First-principles data

I-42d CdSnP2(101) on I-42d CdSiAs2(101) by r²SCAN+rVV10 with HSE06 band edges (remark: not checked against measurements) -> valence offset (film less substrate) -0.18 eV, conduction offset (film less substrate) -0.43 eV